At the PBEsol level, CdF2 in P6_222, No. 180 shows a unit cell volume (9 atoms) of 285.0 Å³. At the WC level, CaScTaPt2 in I-4m2, No. 119 shows a conventional cell volume (Z = 2) of 212.8 Å³ and a volume per atom of 21.28 Å³. According to SevenNet-l3i5+D3(BJ) (machine-learned potential), cotunnite-type CaH2 in Pnma has a unit-cell volume of 136.8 Å³ and a number of atoms in the cell of 12. At the r2SCAN level, NbSi23O48 in P1, No. 1 shows a volume of the conventional unit cell (Z = 1) of 941.8 Å³ and a volume per atom of 13.08 Å³. At the PBEsol level, NiAu3In2 in P-3m1, No. 164 shows a unit cell volume of 103.4 Å³ and a number of atoms in the cell of 6. According to r2SCAN+D3(BJ), Cs2NaAlF6 in Fm-3m, No. 225 has a unit cell volume (40 atoms) of 625.5 Å³ and a volume per atom of 15.64 Å³. According to revTPSS, beta-Na2S2 in P63/mmc has a conventional cell volume of 179.1 Å³ and a number of formula units Z of 2. At the r2SCAN level, CaTa2B6 in Immm, No. 71 shows a unit-cell volume (18 atoms) of 199.1 Å³ and a volume per atom of 11.06 Å³.